Computed values

Calculations on SrSc₂SiO₆ (space group P2₁/c, no. 14) with PET-MAD, harmonic, on a structure that the potential relaxed and DFT didn't yield an upper-to-lower edge frequency ratio of the lowest phonon band gap (machine-learning potential, 1 if no gap) of 1.07, a zero-point vibrational energy (ZPVE) from a machine-learning interatomic potential of 74.1 meV atom⁻¹ and a MLIP vibrational entropy S_vib at 298 K of 179 J/(mol K).
Calculations on W₂IrRu (space group P4/mmm, no. 123) with PET-OMAD-S (machine-learned potential) yield a lowest q = 0 optical phonon frequency ν_opt (minus sign if imaginary) of 106.9 cm-1, a mean linear expansion coefficient α at room temperature of 7.371 ppm/K, a Gruneisen gamma at room temperature of 2.630, a CP(T = 300 K) of 97.36 J/(mol K) and an entropy S at T = 298.15 K of 144.32 J/(mol K).
Calculations on Ti₃SiC₄ (space group P6̄m2, no. 187) with PBEsol+DMFT yield an electronic specific heat coefficient of 2.568 mJ/(mol K²).
With PBEsol+DMFT, we obtain for HfIrCoIn (space group Imm2, no. 44) an electronic specific heat coefficient of 24.644 mJ/(mol K²).
Calculations on BaFePdP₂ (space group F222, no. 22) with PBEsol+DMFT yield an electronic specific heat coefficient of 34.790 mJ/(mol K²).
With PBEsol+DMFT, we obtain for NbPt₂Ni (space group C2/m, no. 12) an electronic specific heat coefficient of 17.864 mJ/(mol K²).
With r²SCAN, we obtain for SrCaAg₂Zn₂ (space group P3̄m1, no. 164) a convex hull distance ΔE_hull of 29 meV atom⁻¹, an E_coh of 2.37 eV per atom, a N(EF) of 0.52 per eV per atom, a γ_bare of 7.38 mJ/(mol K²) and a D_calc of 5.43 g/cm3.
Calculations on Fe₂TaTe₃ (space group P2₁/m, no. 11) with r2SCAN+rVV10 yield a vibrational entropy at 50 K of 31.8 J/(mol K), a vibrational entropy at 100 K of 87.6 J/(mol K), a vibrational entropy at 200 K of 172.2 J/(mol K), a vibrational entropy at 298 K of 228.0 J/(mol K), a vibrational entropy at 600 K of 330.0 J/(mol K) and a vibrational entropy at 1000 K of 405.6 J/(mol K).
Calculations on C15 NbCr2 (space group Fd-3m) with r²SCAN yield a CV,m at 50 K of 10.8 J/(mol K), a CV,m at 100 K of 37.2 J/(mol K), a CV,m at 200 K of 60.9 J/(mol K), a CV,m at 298 K of 68.1 J/(mol K), a CV,m at 600 K of 73.2 J/(mol K) and a CV,m at 1000 K of 74.1 J/(mol K). Experiment gives it a heat capacity of 17.464 cal/(mol K) (298 K).
With r²SCAN, we obtain for Bi₃AmRu₄O₁₄ (space group R3̄m, no. 166) a convex hull distance ΔE_hull of 8 meV atom⁻¹, an E_coh of 4.83 eV per atom, a N(EF) of 0.26 per eV per atom, a γ_bare of 13.4 mJ/(mol K²), a D_calc of 9.04 g/cm3 and an E_form (SOC) of -1.407 eV per atom.
Calculations on LaPd₂As₂ (space group Fmmm, no. 69) with PBEsol+DMFT yield an electronic specific heat coefficient of 3.540 mJ/(mol K²). In the lab, LaPd2As2 (ThCr2Si2 type, collapsed tetragonal, I4/mmm) shows a Sommerfeld coefficient of 5.55 mJ/(mol K²) (specific heat).
Calculations on Pd₆InSb (space group P4/mmm, no. 123) with r²SCAN yield a convex hull distance ΔE_hull of 4 meV atom⁻¹, an E_coh of 4.15 eV per atom, a N(EF) of 0.16 per eV per atom, a γ_bare of 3.04 mJ/(mol K²), a D_calc of 11.3 g/cm3 and an E_form (SOC) of -0.456 eV per atom.